DFT results

When Zn3WN4 (Pmn21) is calculated with DFT (r2SCAN), the static dielectric constant is 12.3.
We ran r²SCAN+D3(BJ)-ATM on LaAsO3 (No. 160) and found that its static dielectric constant is 8.2.